DFT results

Within HSE06 hybrid DFT, ordered Mg₀.₅Zn₀.₅Te in I4̄2d is found to have a unit cell volume of 500.9 Å³ and a number of atoms in the cell of 16.

Within DFT (PBEsol), Cd₃Hg₃SSe₂Te₃ in Cm is found to have a unit cell volume of 736.4 Å³ and a number of atoms in the cell of 24.

Within r2SCAN+rVV10, BiFeNi₂ in Pmna is found to have a unit cell volume (Z = 20) of 1389 Å³.

lanthanum niobate in F4̄3m was studied in HSE06 hybrid DFT, where its unit cell volume (Z = 4) equals 847.3 Å³.

Within HSE06 hybrid DFT, Al₂Li₂O₆Si in C222 is found to have a unit cell volume (Z = 2) of 274.1 Å³.

α-titanium aluminum carbide 312 was studied in HSE06+D3, where its unit cell volume equals 143.6 Å³ and its number of formula units Z equals 2.

Within PET-OMAD-S (machine-learned potential), Mg3Cu6Al2Ga in C2/m is found to have a unit cell volume of 331.3 Å³ and a number of atoms in the cell of 24.

Within rev-vdW-DF2, Cs2V2TeSSe4 in P1 is found to have a unit cell volume of 314.3 Å³ and a number of atoms in the cell of 10.

HfN₄NbV₂ in P3m1 was studied in SevenNet-l3i5 (machine-learned potential) (remark: doubtful: it relaxed to a cell whose proportions differ from the given one's by over 8%), where its unit cell volume equals 80.87 Å³ and its number of formula units Z equals 1.

Within r2SCAN meta-GGA, C₂ClLa₂ in C2/m is found to have a unit cell volume (10 atoms) of 210.9 Å³.

N₆V₂Y₃ in I4/mmm was studied in r2SCAN meta-GGA, where its unit cell volume (Z = 2) equals 268.4 Å³.

Within DFT (PBE), PrH2 in Fm-3m is found to have a unit cell volume (12 atoms) of 172.1 Å³.

Within r2SCAN meta-GGA, Fe₃Se in Cmcm is found to have a unit cell volume (16 atoms) of 225.9 Å³ and a volume per atom of 14.12 Å³.

FLiNiO in Pmmn was studied in r2SCAN+U, where its unit cell volume (8 atoms) equals 71.20 Å³ and its volume per atom equals 8.900 Å³.

CaO₆PbZr₂ in R3m was studied in DFT (PBEsol), where its unit cell volume (hexagonal axes, Z = 3) equals 428.7 Å³ and its volume per atom equals 14.29 Å³.

Within DFT (PBEsol), AgCo₂Cu₃ in P4/mmm is found to have a unit cell volume (Z = 1) of 71.90 Å³.

Ag₃CuMo₂Te₈ in F222 was studied in rev-vdW-DF2, where its unit cell volume equals 1723 Å³, its number of formula units Z equals 4 and its volume per atom equals 30.77 Å³.

AlLa₂O₄ in P1̄ was studied in r2SCAN meta-GGA, where its unit cell volume equals 458.4 Å³ and its number of formula units Z equals 4.

CsCl2 in C2/m was studied in HSE06 hybrid DFT, where its unit cell volume equals 513.9 Å³, its number of formula units Z equals 4 and its volume per atom equals 42.83 Å³.

BCrTa in Pnma was studied in r2SCAN meta-GGA, where its unit cell volume (Z = 4) equals 136.0 Å³ and its volume per atom equals 11.33 Å³.

Co₂MnZn₄ in R3̄m was studied in DFT (PBEsol), where its unit cell volume (hexagonal axes) equals 254.9 Å³ and its number of atoms in the cell equals 21.

Within r2SCAN meta-GGA, Ag₉Al₂Sr in I4₁/amd is found to have a unit cell volume of 917.3 Å³, a number of formula units Z of 4 and a volume per atom of 19.11 Å³.

Within MACE-MPA-0 (machine-learned potential), Ag₂CuSn in Pm is found to have a unit cell volume (Z = 2) of 142.7 Å³ and a volume per atom of 17.84 Å³.

Mg₄P₄PbSn in I4̄2m was studied in PW91, where its unit cell volume (Z = 2) equals 437.4 Å³.